Calculated properties

| compound | symmetry | functional | volume of the conventional unit cell [Å³] | number of formula units Z |
|---|---|---|---|---|
| Mg₂ZnCdS₃Se | No. 123 | PET-OMat-S (machine-learned potential) | 154.3 | 1 |